Formula  Symmetry  Case  Theory  Remark  Result
Cs2Co2Cl7  C2/m  -  r2SCAN+U+rVV10  -  energy above hull 135 meV/atom; states at Fermi level 0.56 per eV per atom; unenhanced Sommerfeld coefficient 14.5 mJ/(mol K²); density 3.13 g/cm³
Mo$_{2}$HfC$_{2}$  R-3m  -  PBEsol+DMFT  -  electronic heat capacity coefficient γ 7.240 mJ/(mol K²)
UMgB$_{2}$O$_{7}$  Pbcm  -  r2SCAN  -  vibrational entropy (50 K) 15 J/(mol K); vibrational entropy (100 K) 52 J/(mol K); vibrational entropy (200 K) 126 J/(mol K); vibrational entropy (298 K) 189 J/(mol K); vibrational entropy (600 K) 333 J/(mol K); vibrational entropy (1000 K) 460 J/(mol K)
RhLuBa$_{2}$O$_{6}$  Fm-3m  -  r2SCAN  -  energy above hull 0.0 meV/atom; cohesive energy 5.66 eV/atom; states at Fermi level 0.34 per eV per atom; unenhanced Sommerfeld coefficient 8.1 mJ/(mol K²); density 7.64 g/cm³
Ti$_{2}$ZrO$_{6}$  Cm  -  r2SCAN  -  isochoric heat capacity (50 K) 19.8 J/(mol K); isochoric heat capacity (100 K) 61.2 J/(mol K); isochoric heat capacity (200 K) 128.7 J/(mol K); isochoric heat capacity (298 K) 166.5 J/(mol K); isochoric heat capacity (600 K) 206.1 J/(mol K); isochoric heat capacity (1000 K) 216.9 J/(mol K)
CuNb$_{2}$CS$_{2}$  P3m1  -  PBEsol+DMFT  -  electronic heat capacity coefficient γ 4.530 mJ/(mol K²)
PtCo$_{3}$  P-6m2  -  PBEsol+DMFT  -  electronic heat capacity coefficient γ 82.40 mJ/(mol K²)
ZrInS$_{2}$  P3m1  -  r2SCAN+rVV10  -  energy above hull 49 meV/atom; cohesive energy 5.00 eV/atom; states at Fermi level 0.47 per eV per atom; unenhanced Sommerfeld coefficient 4.40 mJ/(mol K²); density 4.71 g/cm³
Al$_{3}$In$_{2}$Ba$_{3}$  P6$_{3}$/mmc  -  r2SCAN  -  energy above hull 5 meV/atom; cohesive energy 3.14 eV/atom; states at Fermi level 0.41 per eV per atom; unenhanced Sommerfeld coefficient 7.68 mJ/(mol K²); density 4.85 g/cm³
Ca2YMgTe4  P2/m  -  r2SCAN+rVV10  -  energy above hull 63 meV/atom; cohesive energy 4.14 eV/atom; states at Fermi level 0.32 per eV per atom; unenhanced Sommerfeld coefficient 6.08 mJ/(mol K²); density 4.93 g/cm³; formation energy with spin-orbit coupling -1.555 eV/atom
Ta2CuZn  P4mm  -  r2SCAN  -  energy above hull 65 meV/atom; cohesive energy 5.33 eV/atom; states at Fermi level 0.61 per eV per atom; unenhanced Sommerfeld coefficient 5.80 mJ/(mol K²); density 13.3 g/cm³; formation energy with spin-orbit coupling -0.013 eV/atom
MoFe2Al  Fm-3m  (110) surface, 6.1 Å film  PBEsol+DMFT  not the ground state  electronic heat capacity coefficient γ 9.644 mJ/(mol K²)
RhWO$_{4}$  Cmmm  -  PBEsol+DMFT  -  electronic heat capacity coefficient γ 3.462 mJ/(mol K²)
Al$_{3}$Zn$_{5}$La$_{2}$  P-4m2  -  r2SCAN  -  energy above hull 48 meV/atom; cohesive energy 3.03 eV/atom; states at Fermi level 0.40 per eV per atom; unenhanced Sommerfeld coefficient 9.4 mJ/(mol K²); density 5.72 g/cm³
Cr$_{2}$LiSe$_{4}$  P2/m  -  r2SCAN  -  energy above hull 21 meV/atom; cohesive energy 3.58 eV/atom; states at Fermi level 0.35 per eV per atom; unenhanced Sommerfeld coefficient 5.74 mJ/(mol K²); density 5.00 g/cm³
BiInO$_{4}$  Cmmm  -  r2SCAN  -  mean linear thermal expansion coefficient at 300 K 3.836 10⁻⁶/K; mean Grüneisen parameter at 300 K 0.717; heat capacity at constant pressure at 300 K 118.74 J/(mol K); entropy at 298.15 K 132.12 J/(mol K)
Hf$_{3}$N  R-3c  -  r2SCAN  -  energy above hull 23 meV/atom; cohesive energy 7.00 eV/atom; states at Fermi level 0.66 per eV per atom; unenhanced Sommerfeld coefficient 6.20 mJ/(mol K²); density 13.16 g/cm³; formation energy with spin-orbit coupling -1.030 eV/atom
Sn$_{5}$La  Immm  -  r2SCAN  -  energy above hull 36 meV/atom; cohesive energy 3.71 eV/atom; states at Fermi level 0.49 per eV per atom; unenhanced Sommerfeld coefficient 6.84 mJ/(mol K²); density 7.14 g/cm³; formation energy with spin-orbit coupling -0.339 eV/atom
NiPt$_{2}$Ti  P4/mmm  -  PBEsol+DMFT  -  electronic heat capacity coefficient γ 1.788 mJ/(mol K²)
Ni5AsTe2  I4/mmm  sheet, 2 layers  PBEsol+DMFT  -  electronic heat capacity coefficient γ 16.872 mJ/(mol K²)
AlCr$_{3}$B$_{4}$  Pmmm  -  r2SCAN  -  vibrational entropy (50 K) 0.8 J/(mol K); vibrational entropy (100 K) 12.0 J/(mol K); vibrational entropy (200 K) 55.2 J/(mol K); vibrational entropy (298 K) 100.8 J/(mol K); vibrational entropy (600 K) 210.4 J/(mol K); vibrational entropy (1000 K) 304.8 J/(mol K)
Y2MoAl3  R-3m  -  PBEsol+DMFT  -  electronic heat capacity coefficient γ 13.206 mJ/(mol K²)
MoAc$_{2}$SrO$_{6}$  P2$_{1}$/c  element: Sr  harmonic phonons (r2SCAN+U, with PBEsol+U's Born charges)  -  ratio of the lowest phonon gap's upper edge to its lower (1 if there is no gap) by r2SCAN+U 1.04; zero-point energy by r2SCAN+U 50.7 meV per atom; vibrational entropy at 298 K by r2SCAN+U 261 J/(mol K); harmonic heat capacity at 298 K by r2SCAN+U 210 J/(mol K); mean frequency of Sr's vibrations by r2SCAN+U 167 cm⁻¹; mean force constant of Sr by r2SCAN+U 167 N/m
ZnIr$_{2}$B  Cmcm  -  r2SCAN  -  energy above hull 5 meV/atom; cohesive energy 5.78 eV/atom; states at Fermi level 0.32 per eV per atom; unenhanced Sommerfeld coefficient 3.00 mJ/(mol K²); density 15.72 g/cm³; formation energy with spin-orbit coupling -0.287 eV/atom